Computed values

DFT (r2SCAN) gives Ba2SrGa2 [P-3m1] a plasmonic quality factor −ε1/ε2 at 633 nm of 0.46, a solar absorptance of an opaque sample of 43 %, a T_vis of a 10 nm film of 35 %, a width of the hyperbolic region of 0.00 eV and an avg. Im ε_inter for λ from 800 to 2500 nm of 30. hybrid DFT (HSE06) gives Cs2Ag2GeS4 [Fddd] a calculated VBM–CBM gap of 3.08 eV. r2SCAN+rVV10 gives C7H15NO4 [P21] a shortest H–O bond length of 0.97 Å, a shortest C–H bond length of 1.08 Å, a shortest C–O bond length of 1.24 Å and a shortest C–N bond length of 1.49 Å. DFT (r2SCAN) predicts that the (10-12) facet of AlB2-type MgB2 [P6/mmm] has a γ_surf of 2.09 J/m2.